Simulation summary

Crystal; Symmetry; Case; Functional; Remark; Theoretical energy band gap [eV]
Na2LiCe3S6; C2/m; -; HSE06; -; 2.84
PbGd2F8; C2/m; -; HSE06; -; 7.27
AuSe2Br; Cm; -; HSE06; -; 0.08
C9H11ClCuN6; Pmn21; -; HSE06; -; 3.86
Na2SiO3 (sodium metasilicate); Cmc21; -; HSE06; -; 5.81
InAlAs2; P3m1; -1% biaxial strain in the (11-20) plane; GW (G₀W₀@r2SCAN); -; 1.62
RbClF2; R-3m; -; PBEsol+D3(BJ); -; 3.34
GaAl4As2Sb3; Cm; (010) surface, 4.2 Å film; HSE06; -; 2.17
KBiZr2O6; P4mm; using the KBiTi2O6 cell parameters; HSE06; doubtful: it relaxed to a cell whose proportions differ from the given one's by over 8%; 4.21
NiPd5Si3; I-4m2; uniaxial [100] strain of -0.5%; HSE06; -; 0.00
Na3ErSc2Se6; C2/m; -; HSE06; 4f levels left out; 2.36
Li3NbO4 (lithium orthoniobate); I4/mmm; at 4.5 GPa; GW (G₀W₀@PBEsol); -; 2.81